First-principles data

Within r²SCAN, Cu$_{4}$Zn$_{3}$Ga$_{2}$ (#166) is found to have an E$_{hull}$ of 23 meV per atom, a cohesion energy of 2.95 eV per atom, an electronic DOS g(E$_{F}$) of 0.25 per eV per atom, a Sommerfeld parameter γ from the bare DOS at E$_{F}$ of 5.31 mJ/(mol K²) and a density of 7.99 g/cc.
Ba2Ca6Ir (Fm-3m) was studied in r²SCAN, where its E$_{hull}$ equals 19 meV per atom, its cohesion energy equals 2.77 eV per atom, its electronic DOS g(E$_{F}$) equals 0.77 per eV per atom, its Sommerfeld parameter γ from the bare DOS at E$_{F}$ equals 16.29 mJ/(mol K²), its density equals 3.01 g/cc and its formation enthalpy with spin-orbit coupling equals -0.127 eV per atom.
Within r²SCAN, Au$_{2}$SnAs (#166) is found to have an E$_{hull}$ of 112 meV per atom, a cohesion energy of 3.22 eV per atom, an electronic DOS g(E$_{F}$) of 0.42 per eV per atom, a Sommerfeld parameter γ from the bare DOS at E$_{F}$ of 3.92 mJ/(mol K²), a density of 11.51 g/cc and a formation enthalpy with spin-orbit coupling of 0.026 eV per atom.
ScNi$_{4}$Ag (#216) was studied in r²SCAN, where its E$_{hull}$ equals 1 meV per atom, its cohesion energy equals 4.52 eV per atom, its electronic DOS g(E$_{F}$) equals 0.79 per eV per atom, its Sommerfeld parameter γ from the bare DOS at E$_{F}$ equals 11.10 mJ/(mol K²) and its density equals 8.29 g/cc.
Within r²SCAN, VWMoCr (#216) is found to have an E$_{hull}$ of 96 meV per atom, a cohesion energy of 5.43 eV per atom, an electronic DOS g(E$_{F}$) of 0.62 per eV per atom, a Sommerfeld parameter γ from the bare DOS at E$_{F}$ of 5.88 mJ/(mol K²), a density of 11.17 g/cc and a formation enthalpy with spin-orbit coupling of 0.016 eV per atom.
V$_{2}$Mo$_{3}$Ru (#141) was studied in r²SCAN, where its E$_{hull}$ equals 81 meV per atom, its cohesion energy equals 5.55 eV per atom, its electronic DOS g(E$_{F}$) equals 0.62 per eV per atom, its Sommerfeld parameter γ from the bare DOS at E$_{F}$ equals 8.82 mJ/(mol K²) and its density equals 9.39 g/cc.
MnRh$_{14}$Ir (#123) was studied in r²SCAN, where its E$_{hull}$ equals 6 meV per atom, its cohesion energy equals 5.47 eV per atom, its electronic DOS g(E$_{F}$) equals 1.08 per eV per atom, its Sommerfeld parameter γ from the bare DOS at E$_{F}$ equals 40.5 mJ/(mol K²), its density equals 12.74 g/cc and its formation enthalpy with spin-orbit coupling equals -0.066 eV per atom.
Within r²SCAN, Nb2NiRh (P4/mmm) is found to have an E$_{hull}$ of 55 meV per atom, a cohesion energy of 6.04 eV per atom, an electronic DOS g(E$_{F}$) of 0.89 per eV per atom, a Sommerfeld parameter γ from the bare DOS at E$_{F}$ of 8.36 mJ/(mol K²) and a density of 9.72 g/cc.
Within r²SCAN, LaAgZn2 (Cmcm) is found to have an E$_{hull}$ of 18 meV per atom, a cohesion energy of 2.76 eV per atom, an electronic DOS g(E$_{F}$) of 0.61 per eV per atom, a Sommerfeld parameter γ from the bare DOS at E$_{F}$ of 5.72 mJ/(mol K²) and a density of 7.52 g/cc.
Within r²SCAN, MgCuGa$_{5}$ (#123) is found to have an E$_{hull}$ of 86 meV per atom, a cohesion energy of 2.85 eV per atom, an electronic DOS g(E$_{F}$) of 0.32 per eV per atom, a Sommerfeld parameter γ from the bare DOS at E$_{F}$ of 5.32 mJ/(mol K²) and a density of 6.07 g/cc.
Within r²SCAN, Y$_{2}$Ru$_{3}$Si$_{5}$ (#128) is found to have an E$_{hull}$ of 0.0 meV per atom, a cohesion energy of 5.94 eV per atom, an electronic DOS g(E$_{F}$) of 0.24 per eV per atom, a Sommerfeld parameter γ from the bare DOS at E$_{F}$ of 5.6 mJ/(mol K²) and a density of 6.43 g/cc.
Within r²SCAN, Zr$_{3}$CBiN (#164) is found to have an E$_{hull}$ of 110 meV per atom, a cohesion energy of 6.36 eV per atom, an electronic DOS g(E$_{F}$) of 0.44 per eV per atom, a Sommerfeld parameter γ from the bare DOS at E$_{F}$ of 6.18 mJ/(mol K²), a density of 8.59 g/cc and a formation enthalpy with spin-orbit coupling of -1.059 eV per atom.
Within r²SCAN, Ta$_{4}$FeRh (#124) is found to have an E$_{hull}$ of 108 meV per atom, a cohesion energy of 7.15 eV per atom, an electronic DOS g(E$_{F}$) of 0.67 per eV per atom, a Sommerfeld parameter γ from the bare DOS at E$_{F}$ of 9.48 mJ/(mol K²), a density of 14.98 g/cc and a formation enthalpy with spin-orbit coupling of -0.176 eV per atom.
Within r²SCAN, Ag$_{2}$Au$_{3}$In (#59) is found to have an E$_{hull}$ of 48 meV per atom, a cohesion energy of 3.17 eV per atom, an electronic DOS g(E$_{F}$) of 0.28 per eV per atom, a Sommerfeld parameter γ from the bare DOS at E$_{F}$ of 3.96 mJ/(mol K²), a density of 14.16 g/cc and a formation enthalpy with spin-orbit coupling of -0.098 eV per atom.
Within r²SCAN, LaScCu4 (P6/mmm) is found to have an E$_{hull}$ of 9 meV per atom, a cohesion energy of 4.13 eV per atom, an electronic DOS g(E$_{F}$) of 0.59 per eV per atom, a Sommerfeld parameter γ from the bare DOS at E$_{F}$ of 8.40 mJ/(mol K²) and a density of 6.74 g/cc.
Eu$_{2}$RhCuIn$_{4}$ (#38) was studied in r²SCAN, where its E$_{hull}$ equals 31 meV per atom, its cohesion energy equals 3.45 eV per atom, its electronic DOS g(E$_{F}$) equals 0.66 per eV per atom, its Sommerfeld parameter γ from the bare DOS at E$_{F}$ equals 12.48 mJ/(mol K²) and its density equals 8.41 g/cc.
Within r²SCAN, Nb$_{5}$Ru$_{4}$Si$_{4}$ (#87) is found to have an E$_{hull}$ of 56 meV per atom, a cohesion energy of 6.48 eV per atom, an electronic DOS g(E$_{F}$) of 0.44 per eV per atom, a Sommerfeld parameter γ from the bare DOS at E$_{F}$ of 13.7 mJ/(mol K²) and a density of 8.30 g/cc.
Within r²SCAN, Ba$_{6}$Au$_{5}$Sn (#71) is found to have an E$_{hull}$ of 44 meV per atom, a cohesion energy of 3.47 eV per atom, an electronic DOS g(E$_{F}$) of 0.75 per eV per atom, a Sommerfeld parameter γ from the bare DOS at E$_{F}$ of 21.1 mJ/(mol K²), a density of 8.10 g/cc and a formation enthalpy with spin-orbit coupling of -0.738 eV per atom.
Within r²SCAN, antiperovskite Mn4N (Pm-3m) is found to have an E$_{hull}$ of 0.0 meV per atom, a cohesion energy of 3.85 eV per atom, an electronic DOS g(E$_{F}$) of 0.44 per eV per atom, a Sommerfeld parameter γ from the bare DOS at E$_{F}$ of 5.20 mJ/(mol K²) and a density of 6.19 g/cc. Experimentally, Mn4N (Pm-3m) has a density of 6.76 g/cm³ (X-ray).
Within r²SCAN, Mg$_{12}$In$_{3}$Bi (#123) is found to have an E$_{hull}$ of 21 meV per atom, a cohesion energy of 1.99 eV per atom, an electronic DOS g(E$_{F}$) of 0.43 per eV per atom, a Sommerfeld parameter γ from the bare DOS at E$_{F}$ of 16.0 mJ/(mol K²), a density of 3.88 g/cc and a formation enthalpy with spin-orbit coupling of -0.109 eV per atom.
Ba$_{7}$Bi$_{2}$SbO$_{2}$ (#139) was studied in r²SCAN+rVV10, where its E$_{hull}$ equals 20 meV per atom, its cohesion energy equals 4.19 eV per atom, its electronic DOS g(E$_{F}$) equals 0.38 per eV per atom, its Sommerfeld parameter γ from the bare DOS at E$_{F}$ equals 10.8 mJ/(mol K²), its density equals 6.15 g/cc and its formation enthalpy with spin-orbit coupling equals -1.747 eV per atom.
BaPtZn (P63/mmc) was studied in r²SCAN, where its E$_{hull}$ equals 0.0 meV per atom, its cohesion energy equals 3.80 eV per atom, its electronic DOS g(E$_{F}$) equals 0.39 per eV per atom, its Sommerfeld parameter γ from the bare DOS at E$_{F}$ equals 2.73 mJ/(mol K²), its density equals 8.45 g/cc and its formation enthalpy with spin-orbit coupling equals -0.703 eV per atom.
AgRu(PO4)2 (C2/m) was studied in r²SCAN, where its E$_{hull}$ equals 11 meV per atom, its cohesion energy equals 4.90 eV per atom, its electronic DOS g(E$_{F}$) equals 0.10 per eV per atom, its Sommerfeld parameter γ from the bare DOS at E$_{F}$ equals 2.9 mJ/(mol K²) and its density equals 4.40 g/cc.
Rh$_{2}$PtInB (#123) was studied in r²SCAN, where its E$_{hull}$ equals 28 meV per atom, its cohesion energy equals 5.47 eV per atom, its electronic DOS g(E$_{F}$) equals 0.11 per eV per atom, its Sommerfeld parameter γ from the bare DOS at E$_{F}$ equals 1.25 mJ/(mol K²), its density equals 12.29 g/cc and its formation enthalpy with spin-orbit coupling equals -0.428 eV per atom.